formula	space group	theory	remark	result
GaB2As2Sb	Imm2	DFT (r2SCAN)	-	cell volume V (Z = 2) 214.4 Å³
Ba3Cu6Si2Ge	C2/m	DFT (PBEsol)	-	volume of the conventional unit cell (24 atoms) 500.6 Å³
CaCuIrO5	P-1	r²SCAN+U	-	cell volume 189.4 Å³; number of atoms in the cell 16
Mn3Ni	Pm-3m	optB86b-vdW	doubtful	unit cell volume (Z = 1) 41.72 Å³
CaAcBiTe (calcium actinium bismuth telluride)	R3m	r²SCAN+rVV10	-	unit cell volume (hexagonal axes) 439.4 Å³; number of formula units Z 3
NiS2 (nickel disulphide)	Pnnm	PET-OMat-S (machine-learned potential)	-	unit cell volume (Z = 2) 90.45 Å³; volume per atom 15.07 Å³
ZrTi2N3 (zirconium titanium nitride)	P-6m2	PET-OMAD-S (machine-learned potential)	-	unit cell volume (Z = 2) 121.1 Å³; volume per atom 10.09 Å³
Fe (elemental iron)	Cmcm	SevenNet-l3i5 (machine-learned potential)	-	unit cell volume 41.09 Å³; number of atoms in the cell 4; volume per atom 10.27 Å³
xenotime-type scandium(III) phosphate	-	DFT (PBEsol)	-	unit-cell volume (Z = 4) 251.0 Å³; volume per atom 10.46 Å³
TlTiS2 (thallium titanium sulfide)	R3m	r²SCAN+rVV10	-	cell volume (hexagonal axes, Z = 3) 249.6 Å³
Li-Pt-Be compound LiPt2Be	P4/mmm	DFT (r2SCAN)	-	unit-cell volume 46.52 Å³; number of formula units Z 1
Ti-Os-Ir-Cu compound Ti2OsIrCu	I4mm	DFT (PBE)	-	conventional cell volume 144.4 Å³; number of formula units Z 2
Pd-In compound PdIn3	Cmcm	SG4	doubtful: it relaxed to a cell whose proportions differ from the given one's by over 8%	cell volume 362.0 Å³; number of formula units Z 4
Ca16Pd3SnO24 (calcium palladium tin oxide)	P2/m	DFT (r2SCAN)	-	unit cell volume 606.8 Å³; number of formula units Z 1
DyCuGe (dysprosium copper germanide)	P63mc	LAK	-	conventional cell volume 116.5 Å³; number of formula units Z 2
AcTeI	P21/c	r²SCAN+D4	-	cell volume 514.6 Å³; number of formula units Z 4; volume per atom 42.88 Å³
Ag-Al compound Ag5Al2	I4/mmm	PET-OMat-S (machine-learned potential)	-	unit cell volume 238.4 Å³; number of atoms in the cell 14; volume per atom 17.03 Å³
Mo3RuCo2Si3 (molybdenum ruthenium cobalt silicide)	P3m1	MACE-MPA-0 (machine-learned potential)	-	cell volume (Z = 1) 136.3 Å³; volume per atom 15.15 Å³
NaLa2Se3	P-3m1	r²SCAN+rVV10	-	conventional cell volume 167.7 Å³; number of formula units Z 1
BeCuO2 (beryllium copper oxide)	I-42d	DFT (PBEsol)	-	unit cell volume (16 atoms) 139.3 Å³
cubic caesium tin chloride	Pm-3m	optB86b-vdW	-	cell volume (5 atoms) 170.0 Å³
BaTi8O16 (barium titanium oxide)	C2/c	r²SCAN+U	-	cell volume (Z = 4) 1226 Å³; volume per atom 12.26 Å³
Ce5ON4	Immm	DFT (r2SCAN)	-	cell volume 327.0 Å³; number of atoms in the cell 20
Pd2TeSeI4	Pm	r²SCAN+D3(BJ)	-	volume of the unit cell (Z = 1) 236.9 Å³